Compound, Space group, Theory, Remark, Particle flatness (Wulff model), Largest {hkl} Wulff area fraction [%], Average surface energy of the equilibrium crystal shape [J m-2]
Ag2HfSe2S, Cmc2_1, r²SCAN+rVV10, with most of the surface rearranged, 1.8, 44, 0.379